Q: What does r2SCAN with HSE06 band edges give for an oxygen vacancy in InGa₇O₁₂ in P1̄ (2i site at (0.06, 0.27, 0.04)) (remark: further charges may be stable)?
A: The zero phonon line (hole capture at charge 0) is 2.27 eV, the relaxation energy (hole capture at charge 0) is 1.08 eV, the mean phonon energy (hole capture at charge 0) is 44 meV, the lower bound on the Huang Rhys factor (hole capture at charge 0) is 24.4, the classical barrier to nonradiative capture (hole capture at charge 0) is 0.33 eV and the emission peak if radiative (hole capture at charge 0) is 1.19 eV.

Q: What does r2SCAN with HSE06 band edges give for V on Ga's site in GaVO4 in C2/m?
A: The zero phonon line (hole capture at charge +1) is 2.34 eV, the relaxation energy (hole capture at charge +1) is 0.58 eV, the mean phonon energy (hole capture at charge +1) is 85 meV, the lower bound on the Huang Rhys factor (hole capture at charge +1) is 6.8, the classical barrier to nonradiative capture (hole capture at charge +1) is 1.34 eV and the emission peak if radiative (hole capture at charge +1) is 1.76 eV.

Q: What does r2SCAN with HSE06 band edges give for Co on Zn's site in ZnPtF6 in R-3 (remark: further charges may be stable)?
A: The zero phonon line (electron capture at charge +1) is 3.07 eV, the relaxation energy (electron capture at charge +1) is 0.39 eV, the mean phonon energy (electron capture at charge +1) is 63 meV, the lower bound on the Huang Rhys factor (electron capture at charge +1) is 6.1, the classical barrier to nonradiative capture (electron capture at charge +1) is 4.62 eV and the emission peak if radiative (electron capture at charge +1) is 2.68 eV.

Q: What does r2SCAN with HSE06 band edges give for substitutional cobalt on the magnesium site in SrMg₃SiN₄ in I4₁/a (Wyck. 16f, x/a = 0.02, y/b = 0.41, z/c = 0.56)?
A: The zero phonon line (electron capture at charge +1) is 2.46 eV, the relaxation energy (electron capture at charge +1) is 0.70 eV, the mean phonon energy (electron capture at charge +1) is 77 meV, the lower bound on the Huang Rhys factor (electron capture at charge +1) is 9.1, the classical barrier to nonradiative capture (electron capture at charge +1) is 1.11 eV and the emission peak if radiative (electron capture at charge +1) is 1.76 eV.

Task: estimate the r2SCAN with HSE06 band edges result for O vacancy in BaNiO2 in Cmcm.
Answer: zero phonon line (electron capture at charge +1) 1.43 eV, relaxation energy (electron capture at charge +1) 0.39 eV, emission peak if radiative (electron capture at charge +1) 1.04 eV and emission width at 300 K (electron capture at charge +1) 0.33 eV

Q: What does r2SCAN with HSE06 band edges give for antisite tantalum on the tin sublattice in SnTa₂O₆ in C2/c (remark: further charges may be stable)?
A: The zero phonon line (electron capture at charge +3) is 1.75 eV, the relaxation energy (electron capture at charge +3) is 0.87 eV, the mean phonon energy (electron capture at charge +3) is 66 meV, the lower bound on the Huang Rhys factor (electron capture at charge +3) is 13.2, the classical barrier to nonradiative capture (electron capture at charge +3) is 0.23 eV and the emission peak if radiative (electron capture at charge +3) is 0.89 eV.

Q: What does r2SCAN with HSE06 band edges give for Sn on Bi's site in Ca2BiVO6 in Cmc21?
A: The zero phonon line (hole capture at charge -1) is 2.23 eV, the relaxation energy (hole capture at charge -1) is 0.96 eV, the mean phonon energy (hole capture at charge -1) is 51 meV, the lower bound on the Huang Rhys factor (hole capture at charge -1) is 18.8, the classical barrier to nonradiative capture (hole capture at charge -1) is 0.42 eV and the emission peak if radiative (hole capture at charge -1) is 1.27 eV.

Task: estimate the r2SCAN with HSE06 band edges result for substitutional lithium on the strontium site in Sr₆YAl(BO₃)₆ in R3̄ (remark: further charges may be stable).
Answer: zero phonon line (electron capture at charge 0) 5.13 eV, relaxation energy (electron capture at charge 0) 1.36 eV, mean phonon energy (electron capture at charge 0) 81 meV, lower bound on the Huang Rhys factor (electron capture at charge 0) 16.7, classical barrier to nonradiative capture (electron capture at charge 0) 2.63 eV and emission peak if radiative (electron capture at charge 0) 3.78 eV

Task: estimate the r2SCAN with HSE06 band edges result for substitutional molybdenum on the vanadium site in AlVO₄ (aluminium orthovanadate) in C2/m (remark: further charges may be stable).
Answer: zero phonon line (hole capture at charge 0) 3.05 eV, relaxation energy (hole capture at charge 0) 0.72 eV, mean phonon energy (hole capture at charge 0) 88 meV, lower bound on the Huang Rhys factor (hole capture at charge 0) 8.1 and emission peak if radiative (hole capture at charge 0) 2.34 eV

Task: estimate the r2SCAN+rVV10 with HSE06 band edges result for Al on Si's site in SiSe2 in I-42d (remark: further charges may be stable).
Answer: zero phonon line (electron capture at charge 0) 2.71 eV

Task: estimate the r2SCAN with HSE06 band edges result for substitutional nickel on the vanadium site in SrVO₂(SeO₃)F in Pbca (remark: further charges may be stable).
Answer: zero phonon line (electron capture at charge +1) 2.83 eV, relaxation energy (electron capture at charge +1) 1.03 eV, mean phonon energy (electron capture at charge +1) 55 meV, lower bound on the Huang Rhys factor (electron capture at charge +1) 18.7, classical barrier to nonradiative capture (electron capture at charge +1) 0.79 eV and emission peak if radiative (electron capture at charge +1) 1.80 eV

Task: estimate the r2SCAN+rVV10 with HSE06 band edges result for substitutional iron on the titanium site in alpha-titanium nitride bromide in Pmmn (remark: further charges may be stable).
Answer: zero phonon line (hole capture at charge -1) 0.82 eV, relaxation energy (hole capture at charge -1) 0.48 eV, mean phonon energy (hole capture at charge -1) 60 meV, lower bound on the Huang Rhys factor (hole capture at charge -1) 8.1 and classical barrier to nonradiative capture (hole capture at charge -1) 0.06 eV

Q: What does r2SCAN+rVV10 with HSE06 band edges give for substitutional phosphorus on the sulfur site in orpiment (arsenious sulfide) in P2₁/c (Wyckoff position 4e at (0.17, 0.1, 0.15))?
A: The zero phonon line (electron capture at charge 0) is 1.47 eV, the relaxation energy (electron capture at charge 0) is 0.30 eV, the mean phonon energy (electron capture at charge 0) is 29 meV, the lower bound on the Huang Rhys factor (electron capture at charge 0) is 10.3, the classical barrier to nonradiative capture (electron capture at charge 0) is 1.17 eV and the emission peak if radiative (electron capture at charge 0) is 1.18 eV.

Q: What does r2SCAN+rVV10 with HSE06 band edges give for substitutional sulfur on the chlorine site in RbCdCl₃ (rubidium cadmium trichloride) in Pnma (Wyckoff position 4c at (0.47, 0.25, 0.1))?
A: The zero phonon line (electron capture at charge 0) is 3.13 eV, the relaxation energy (electron capture at charge 0) is 1.07 eV, the mean phonon energy (electron capture at charge 0) is 21 meV, the lower bound on the Huang Rhys factor (electron capture at charge 0) is 50.5, the classical barrier to nonradiative capture (electron capture at charge 0) is 0.99 eV and the emission peak if radiative (electron capture at charge 0) is 2.06 eV.

Q: What does r2SCAN with HSE06 band edges give for Ga on Nb's site in Sr2GaNbO6 in I4/m?
A: The zero phonon line (electron capture at charge -1) is 3.78 eV, the relaxation energy (electron capture at charge -1) is 0.97 eV, the mean phonon energy (electron capture at charge -1) is 52 meV, the lower bound on the Huang Rhys factor (electron capture at charge -1) is 18.6, the classical barrier to nonradiative capture (electron capture at charge -1) is 2.02 eV and the emission peak if radiative (electron capture at charge -1) is 2.80 eV.

Q: What does r2SCAN+rVV10 with HSE06 band edges give for Se on Bi's site in Bi2Se2S in Pnma (site 4c at 0.34 0.25 0.96)?
A: The zero phonon line (electron capture at charge 0) is 0.77 eV, the relaxation energy (electron capture at charge 0) is 0.61 eV, the mean phonon energy (electron capture at charge 0) is 13 meV, the lower bound on the Huang Rhys factor (electron capture at charge 0) is 47.8 and the classical barrier to nonradiative capture (electron capture at charge 0) is 0.01 eV.

Task: estimate the r2SCAN+rVV10 with HSE06 band edges result for the arsenic self-interstitial in As₂Se₃ (diarsenic triselenide) in P1̄.
Answer: zero phonon line (hole capture at charge -1) 0.95 eV, relaxation energy (hole capture at charge -1) 0.18 eV, mean phonon energy (hole capture at charge -1) 20 meV, lower bound on the Huang Rhys factor (hole capture at charge -1) 9.3, classical barrier to nonradiative capture (hole capture at charge -1) 0.82 eV and emission peak if radiative (hole capture at charge -1) 0.77 eV

Task: estimate the r2SCAN with HSE06 band edges result for Cl on O's site in Sr4Nb2O9 in P63/m (site 12i at 0.08 0.35 0.6).
Answer: zero phonon line (hole capture at charge 0) 3.90 eV, relaxation energy (hole capture at charge 0) 1.19 eV, mean phonon energy (hole capture at charge 0) 61 meV, emission peak if radiative (hole capture at charge 0) 2.71 eV and emission width at 300 K (hole capture at charge 0) 0.70 eV

Q: What does r2SCAN+rVV10 with HSE06 band edges give for substitutional fluorine on the oxygen site in PdGeO₄ in C2/m (4i site at (0.11, 0, 0.38)) (remark: further charges may be stable)?
A: The zero phonon line (hole capture at charge 0) is 2.03 eV, the relaxation energy (hole capture at charge 0) is 0.81 eV, the mean phonon energy (hole capture at charge 0) is 49 meV, the lower bound on the Huang Rhys factor (hole capture at charge 0) is 16.5, the classical barrier to nonradiative capture (hole capture at charge 0) is 0.46 eV and the emission peak if radiative (hole capture at charge 0) is 1.22 eV.

Task: estimate the r2SCAN with HSE06 band edges result for As on Si's site in MgCdSi2P4 in I-4 (site 2d at 0 0.5 0.75).
Answer: zero phonon line (hole capture at charge 0) 1.61 eV, relaxation energy (hole capture at charge 0) 0.22 eV, mean phonon energy (hole capture at charge 0) 38 meV, lower bound on the Huang Rhys factor (hole capture at charge 0) 5.8, classical barrier to nonradiative capture (hole capture at charge 0) 2.22 eV and emission peak if radiative (hole capture at charge 0) 1.39 eV

Q: What does r2SCAN with HSE06 band edges give for the nitrogen self-interstitial in Mg₃WN₄ in Pmn2₁ (remark: further charges may be stable)?
A: The zero phonon line (hole capture at charge -1) is 2.88 eV, the relaxation energy (hole capture at charge -1) is 0.92 eV, the emission peak if radiative (hole capture at charge -1) is 1.96 eV and the emission width at 300 K (hole capture at charge -1) is 0.66 eV.

Q: What does r2SCAN with HSE06 band edges give for substitutional erbium on the copper site in Cu₂S (dicopper sulfide) in P4₃2₁2 (remark: further charges may be stable)?
A: The zero phonon line (hole capture at charge 0) is 1.37 eV, the relaxation energy (hole capture at charge 0) is 0.16 eV, the mean phonon energy (hole capture at charge 0) is 24 meV, the lower bound on the Huang Rhys factor (hole capture at charge 0) is 6.9, the classical barrier to nonradiative capture (hole capture at charge 0) is 2.25 eV and the emission peak if radiative (hole capture at charge 0) is 1.21 eV.

Task: estimate the r2SCAN with HSE06 band edges result for substitutional lithium on the calcium site in Ca₂V₂O₇ (calcium pyrovanadate) in C2/m.
Answer: zero phonon line (electron capture at charge 0) 3.72 eV, relaxation energy (electron capture at charge 0) 1.07 eV, mean phonon energy (electron capture at charge 0) 74 meV, lower bound on the Huang Rhys factor (electron capture at charge 0) 14.5, classical barrier to nonradiative capture (electron capture at charge 0) 1.64 eV and emission peak if radiative (electron capture at charge 0) 2.65 eV

Q: What does r2SCAN with HSE06 band edges give for S on Ga's site in hexagonal Ga2S3 in P61 (site 6a at 0.02 0.36 0.66)?
A: The zero phonon line (electron capture at charge 0) is 1.89 eV, the relaxation energy (electron capture at charge 0) is 0.63 eV, the mean phonon energy (electron capture at charge 0) is 31 meV, the lower bound on the Huang Rhys factor (electron capture at charge 0) is 20.1, the classical barrier to nonradiative capture (electron capture at charge 0) is 0.64 eV and the emission peak if radiative (electron capture at charge 0) is 1.27 eV.

Task: estimate the r2SCAN with HSE06 band edges result for H vacancy in NaBaPdH3 in P63/mmc.
Answer: zero phonon line (hole capture at charge 0) 1.32 eV, relaxation energy (hole capture at charge 0) 0.51 eV, mean phonon energy (hole capture at charge 0) 45 meV, lower bound on the Huang Rhys factor (hole capture at charge 0) 11.2, classical barrier to nonradiative capture (hole capture at charge 0) 0.32 eV and emission peak if radiative (hole capture at charge 0) 0.81 eV

Task: estimate the r2SCAN+rVV10 with HSE06 band edges result for an oxygen vacancy in CdMoTeO₆ (cadmium telluromolybdate) in P4̄2₁m (Wyckoff position 4e at (0.18, 0.68, 0.43)).
Answer: zero phonon line (hole capture at charge +1) 2.57 eV, relaxation energy (hole capture at charge +1) 1.14 eV, mean phonon energy (hole capture at charge +1) 71 meV, lower bound on the Huang Rhys factor (hole capture at charge +1) 16.1, classical barrier to nonradiative capture (hole capture at charge +1) 0.44 eV and emission peak if radiative (hole capture at charge +1) 1.42 eV

Q: What does r2SCAN with HSE06 band edges give for substitutional erbium on the titanium site in baddeleyite-type titanium(IV) oxide in P2₁/c?
A: The zero phonon line (electron capture at charge 0) is 3.41 eV, the relaxation energy (electron capture at charge 0) is 0.94 eV, the mean phonon energy (electron capture at charge 0) is 57 meV, the lower bound on the Huang Rhys factor (electron capture at charge 0) is 16.5, the classical barrier to nonradiative capture (electron capture at charge 0) is 1.62 eV and the emission peak if radiative (electron capture at charge 0) is 2.47 eV.

Q: What does r2SCAN+rVV10 with HSE06 band edges give for interstitial H in K3BAs2 in C2/c?
A: The zero phonon line (electron capture at charge 0) is 1.23 eV, the relaxation energy (electron capture at charge 0) is 0.57 eV, the mean phonon energy (electron capture at charge 0) is 29 meV, the lower bound on the Huang Rhys factor (electron capture at charge 0) is 19.8, the classical barrier to nonradiative capture (electron capture at charge 0) is 0.19 eV and the emission peak if radiative (electron capture at charge 0) is 0.66 eV.

Q: What does r2SCAN with HSE06 band edges give for N vacancy in Sr3P6O6N8 in P-3 (site 6g at 0.03 0.33 0.39) (remark: further charges may be stable)?
A: The zero phonon line (electron capture at charge 0) is 3.02 eV, the relaxation energy (electron capture at charge 0) is 1.41 eV, the mean phonon energy (electron capture at charge 0) is 73 meV, the lower bound on the Huang Rhys factor (electron capture at charge 0) is 19.4, the classical barrier to nonradiative capture (electron capture at charge 0) is 0.46 eV and the emission peak if radiative (electron capture at charge 0) is 1.61 eV.

Task: estimate the r2SCAN+rVV10 with HSE06 band edges result for substitutional sulfur on the chlorine site in CdCON₂H₄Cl₂ in P1̄ (2i site at (0.19, 0.69, 0.99)).
Answer: zero phonon line (electron capture at charge 0) 3.60 eV, relaxation energy (electron capture at charge 0) 0.86 eV, mean phonon energy (electron capture at charge 0) 51 meV, lower bound on the Huang Rhys factor (electron capture at charge 0) 16.7, classical barrier to nonradiative capture (electron capture at charge 0) 2.20 eV and emission peak if radiative (electron capture at charge 0) 2.74 eV

Task: estimate the r2SCAN with HSE06 band edges result for substitutional sodium on the barium site in Ba(BF₄)₂ (barium tetrafluoroborate) in C2/m (remark: further charges may be stable).
Answer: zero phonon line (electron capture at charge 0) 7.46 eV, relaxation energy (electron capture at charge 0) 4.18 eV, mean phonon energy (electron capture at charge 0) 35 meV, lower bound on the Huang Rhys factor (electron capture at charge 0) 118.5, classical barrier to nonradiative capture (electron capture at charge 0) 0.64 eV and emission peak if radiative (electron capture at charge 0) 3.28 eV

Task: estimate the r2SCAN with HSE06 band edges result for substitutional lead on the bismuth site in AgBi₃O₂(PO₄)₂ in P1 (Wyckoff position 1a (0.18, 0.59, 0.07)) (remark: further charges may be stable).
Answer: zero phonon line (electron capture at charge 0) 2.61 eV, relaxation energy (electron capture at charge 0) 1.06 eV, mean phonon energy (electron capture at charge 0) 53 meV, classical barrier to nonradiative capture (electron capture at charge 0) 0.57 eV, emission peak if radiative (electron capture at charge 0) 1.55 eV and emission width at 300 K (electron capture at charge 0) 0.63 eV